Simulation summary

MACE-MPA-0 (machine-learned potential) predicts that intermetallic VWRhAg (Pmmm) (remark: doubtful: it relaxed to a cell whose proportions differ from the given one's by over 8%) has a shear modulus (Hill average) of 52.64 GPa, a Young's modulus (Hill average) of 145.4 GPa, a Poisson's ratio (Hill average) of 0.381, a longitudinal speed of sound in a polycrystal of 4.721 km/s, a transverse speed of sound in a polycrystal of 2.068 km/s and an elastic Debye temperature of 281.7 K.
r²SCAN+rVV10 gives the tin iridium oxide SnIr$_2$O$_6$ (P4$_2$/mnm) a net magnetic moment of 0.00 μB/atom.
r2SCAN predicts that the scandium hafnium iridium silicide ScHfIr$_4$Si$_2$ (Amm2) has an absorption of a small sphere in water (400 to 700 nm) of 13 μm²/μm³ and an absorption of a small sphere in water (700 to 1350 nm) of 6.4 μm²/μm³.
r²SCAN+rVV10 gives a-Hf-Al-Si-O (cation ratio Hf:Al:Si = 48:28:24) (remark: a learned potential made the glass) a mean Born charge (Al) of 2.94 e, a mean Born charge (Hf) of 4.71 e, a mean Born charge (O) of -2.10 e and a mean Born charge (Si) of 3.45 e.